Computed values

Compound	Space group	Method	Result
ZrNi2Ir	P4/mmm	r²SCAN	Fermi-level density of states g(EF) in the presence of SOC 0.70 per eV per atom; atomization energy per atom with SOC 5.83 eV/atom
rhombohedral Y8ZnTe4S3	R-3m	r2SCAN+rVV10	Fermi-level density of states g(EF) in the presence of SOC 0.55 per eV per atom
orthorhombic Sc2PtGa3	Pmm2	r²SCAN	Fermi-level density of states g(EF) in the presence of SOC 0.47 per eV per atom
Bi2Cu2ThO4Te2	I4/mmm	r²SCAN	Fermi-level density of states g(EF) in the presence of SOC 0.019 per eV per atom
orthorhombic ScNiSn2	Cmcm	r²SCAN	Fermi-level density of states g(EF) in the presence of SOC 0.42 per eV per atom
triclinic Ni7PtSi8	P-1	r²SCAN	Fermi-level density of states g(EF) in the presence of SOC 0.27 per eV per atom; atomization energy per atom with SOC 5.14 eV/atom
monoclinic La3Au4Al2	C2/m	r²SCAN	Fermi-level density of states g(EF) in the presence of SOC 0.74 per eV per atom
tetragonal Ag4Au5Sn	P4/mmm	r²SCAN	Fermi-level density of states g(EF) in the presence of SOC 0.28 per eV per atom